Computed values

| formula | space group | system | theory | remark | result | lab value |
|---|---|---|---|---|---|---|
| Pb6Se3TeS2 | C2/m, #12 | - | HLE16 | - | hole effective mass (harmonic mean over directions) 0.222 m0 | - |
| SrCaTi2N4 | P4mm, #99 | - | r2SCAN meta-GGA | signs depend on the cell's orientation | Pockels coefficient r51 -1.03 pm/V; Pockels coefficient r13 -0.34 pm/V; Pockels coefficient r33 0.05 pm/V | - |
| CsTlK2I4 | P2/m, #10 | - | HSE06 hybrid DFT | - | lowest zone-center optical phonon frequency (negative if imaginary) 23.16 1/cm | - |
| ScZr2P2 | P4/mbm, #127 | - | r2SCAN meta-GGA | - | 3d orbital population per Sc atom (occupied states) 1.9; normalized first moment of the occupied Sc 3d projected density of states about EF -1.70 eV; 4d orbital population per Zr atom (occupied states) 3.2; normalized first moment of the occupied Zr 4d projected density of states about EF -2.41 eV; 3p orbital population per P atom (occupied states) 3.8; normalized first moment of the occupied P 3p projected density of states about EF -3.93 eV | - |
| BaB6O | P4/mmm, #123 | - | r2SCAN meta-GGA | - | modulus of rigidity (G) 71 GPa; elastic modulus 182 GPa | - |
| LaRh2GeP | P4/nmm | - | r2SCAN meta-GGA | - | bare Drude plasma energy 3.77 eV; unscreened plasma energy (minimum over polarisation directions) 2.44 eV; lowest plasmon energy ħω_pl 16.19 eV; localized surface plasmon resonance quality factor −ε1/ε2 at 633 nm 0.07; solar absorptance αs (opaque) 45 %; visible light transmission (VLT) through a 10 nm film 37 % | - |
| forsterite (magnesium orthosilicate) | - | - | r2SCAN meta-GGA | - | κ_lat along the a axis at 300 K from the phonon Boltzmann equation in r2SCAN 6.55 W/(m·K); phonon thermal conductivity along b at 300 K from r²SCAN Boltzmann transport calculations 12.11 W/(m·K); c-axis phonon thermal conductivity κph at T = 300 K (Boltzmann transport equation, r²SCAN meta-GGA) 14.00 W/(m·K); phonon MFP at 50% of cumulative κL at 300 K from the Boltzmann transport equation with r2SCAN 29.9 nm; isotropic average of the lattice thermal conductivity tensor at 300 K without isotopic disorder (phonon Boltzmann equation, r2SCAN meta-GGA) 11.10 W/(m·K); 4-phonon to total scattering rate ratio for heat-carrying modes (phonon BTE, r2SCAN, 300 K) 3.9 % | thermal conductivity 3.3 W/(m K) (forsterite, ceramic), thermal conductivity 4.8 W/(m K) (forsterite, 298 K, average of literature measurements, mostly 20-35 C) |
| BaCu(PO4)F | P212121 | at 600 K | r2SCAN meta-GGA | - | lattice thermal conductivity 1.1 W/(m·K); isotopically pure lattice thermal conductivity 1.1 W/(m·K); phonon thermal conductivity κph in grains of size 100 nm 1.0 W/(m·K); phonon thermal diffusivity Dph 0.39 mm²/s; volumetric heat capacity at constant volume 2.86 MJ/(m³ K); Cv-weighted anharmonic phonon linewidth as % of frequency 6.8 | - |
| HfZr2Pd4Sb4 | I-42m | - | HSE06+SOC | - | intrinsic thermopower at 600 K with a scattering rate proportional to the density of states -530 uV/K; intrinsic thermopower at 900 K with a scattering rate proportional to the density of states -337 uV/K | - |
| Ni2Sc2O7 | Fd-3m, #227 | nickel vacancy | HSE06 hybrid DFT | - | (4+/3+) charge transition level above the VBM 0.52 eV; (4+/3+) charge transition level below the CBM 1.48 eV | - |
| AuSc3O6 | P-1, #2 | - | r2SCAN meta-GGA | - | compression modulus 181 GPa | - |
| LiTlCdSe3 | Cm, #8 | - | r²SCAN+rVV10 | - | E_form -0.7 eV/atom | - |